First-principles data

When NiRhTaO6 [P42nm] (at 600 K) is calculated with r2SCAN+U, the lattice thermal conductivity κL is 3.1 W/m·K, the phonon thermal conductivity of the isotopically pure crystal is 3.1 W/m·K, the κ_lat (grain size 100 nm) is 2.4 W/m·K, the lattice component of thermal diffusivity is 0.87 mm²/s, the CV/V is 3.54 MJ/(m³ K) and the Cv-weighted anharmonic phonon linewidth as % of frequency is 4.9. When Na2WO4 [Fd-3m] (at 600 K) is calculated with r2SCAN meta-GGA, the lattice thermal conductivity κL is 1.4 W/m·K, the phonon thermal conductivity of the isotopically pure crystal is 1.4 W/m·K, the κ_lat (grain size 100 nm) is 1.2 W/m·K, the lattice component of thermal diffusivity is 0.48 mm²/s, the CV/V is 2.85 MJ/(m³ K) and the Cv-weighted anharmonic phonon linewidth as % of frequency is 6.8.